Simulation summary

## Nb2CoSi2 (Immm)
PBEsol+DMFT results
Sommerfeld coefficient γ: 9.095 mJ/(mol K²)

## IrNbSi (Pnma)
r2SCAN results
energy above the convex hull: 0.0 meV per atom
cohesive energy Ec: 7.01 eV/atom
total density of states (TDOS) at EF: 0.19 per eV per atom
band-structure Sommerfeld coefficient γ_band: 1.35 mJ/(mol K²)
theoretical density: 11.72 g/cm³
formation energy E_f calculated with spin–orbit coupling (SOC): -0.924 eV/atom

## HRh3Sn (Pm-3m)
r2SCAN results
energy above the convex hull: 0.0 meV per atom
cohesive energy Ec: 4.69 eV/atom
total density of states (TDOS) at EF: 0.51 per eV per atom
band-structure Sommerfeld coefficient γ_band: 6.00 mJ/(mol K²)
theoretical density: 11.39 g/cm³
formation energy E_f calculated with spin–orbit coupling (SOC): -0.300 eV/atom

## AlC2STi4 (P-6m2)
PBEsol+DMFT results
Sommerfeld coefficient γ: 5.880 mJ/(mol K²)